Simulation summary

cubic Al2Pd (space group Fm-3m), (001)-plane biaxial strain: +2.4% by optB88-vdW -> lowest optical phonon at the zone centre (negative if imaginary) 205.7 cm⁻¹
Cd4Hg2Se4TeS (space group Cm) by PET-MAD-S 1.6 (machine-learned potential) -> lowest optical phonon at the zone centre (negative if imaginary) 20.68 cm⁻¹
cubic Ag3SO4F (space group P-43m) by PBEsol -> lowest optical phonon at the zone centre (negative if imaginary) 30.39 cm⁻¹
tetragonal Cu2BeCl4 (space group I-42m), at 4 GPa by PBEsol -> lowest optical phonon at the zone centre (negative if imaginary) 61.05 cm⁻¹
tetragonal TaCuAg2Te4 (space group P-42m) by PET-OMAD-S (machine-learned potential) -> lowest optical phonon at the zone centre (negative if imaginary) 39.27 cm⁻¹, mean lattice thermal conductivity at 300 K 1.882 W/(m K), lattice thermal conductivity across the c axis at 300 K 1.748 W/(m K), lattice thermal conductivity along the c axis at 300 K 2.148 W/(m K), mean lattice thermal conductivity at 300 K with a single isotope of each element 1.889 W/(m K)
Ru5Ge (space group P2/m), +2% uniaxial strain along [010], other dimensions held by r2SCAN -> lowest optical phonon at the zone centre (negative if imaginary) 32.50 cm⁻¹
InCdF3 (space group Pm-3m) by LDA -> lowest optical phonon at the zone centre (negative if imaginary) -106.7 cm⁻¹
tetragonal MgCu2GeSe4 (space group I-42m) by PET-MAD-S 1.6 (machine-learned potential) -> lowest optical phonon at the zone centre (negative if imaginary) 57.72 cm⁻¹, mean lattice thermal conductivity at 300 K 4.203 W/(m K), lattice thermal conductivity across the c axis at 300 K 4.392 W/(m K), lattice thermal conductivity along the c axis at 300 K 3.824 W/(m K), mean lattice thermal conductivity at 300 K with a single isotope of each element 4.252 W/(m K)